Crystal & Symmetry & Method & Result \\
\hline
TiRhBi & F-43m & vdW-DF & unit cell volume (Z = 4) 261.2 Å³ \\
Ni$_{4}$Y$_{11}$Ge$_{6}$ & C2/m, #12 & DFT (r2SCAN) & conventional cell volume (Z = 2) 947.9 Å³; volume per atom 22.57 Å³ \\
LaCu2AuSi & I4mm & DFT (r2SCAN) & cell volume V 184.0 Å³; number of atoms in the cell 10 \\
CdHgZnS3 & P3m1 & DFT (PBE) & unit cell volume 147.3 Å³; number of atoms in the cell 6; volume per atom 24.55 Å³ \\
Hf$_{7}$SiO$_{16}$ & P1, #1 & DFT (r2SCAN) & conventional cell volume (48 atoms) 538.6 Å³ \\
In$_{2}$Zr$_{6}$C & P4/mmm, #123 & DFT (r2SCAN) & volume of the unit cell (Z = 1) 185.2 Å³ \\
In$_{2}$AlGaO$_{6}$ & R3, #146 & vdW-DF-cx & cell volume (hexagonal axes) 325.4 Å³; number of atoms in the cell 30 \\
Ge4Si3C & Cm & DFT (PBEsol) & unit cell volume (16 atoms) 298.8 Å³ \\
Ag2AlSbSe4 & Cmme & DFT (r2SCAN) & volume of the conventional unit cell (Z = 4) 707.9 Å³; volume per atom 22.12 Å³ \\
Pt$_{2}$Nb & I4/mmm, #139 & HISS+SOC & unit cell volume (6 atoms) 95.38 Å³ \\
PaMnTl$_{2}$S$_{4}$ & P2/m, #10 & DFT (r2SCAN) & cell volume (Z = 1) 199.7 Å³ \\
AuAg2Zn & I-4m2 & DFT (r2SCAN) & volume of the conventional unit cell 132.1 Å³; number of atoms in the cell 8 \\